First-principles data

Sc$_4$Mg$_3$Ni(001) (P4/mmm), Sc termination above Ni by r²SCAN -> WF 3.5 eV